With r2SCAN, we obtain for C on O's site next to F on O's site in monoclinic ZrO2 (P21/c) a lowest energy found relative to the nearest pair (charge -1, 4.75 Å apart) of 0.31 eV and a lowest energy found relative to the nearest pair (charge -1, 4.85 Å apart) of 0.36 eV.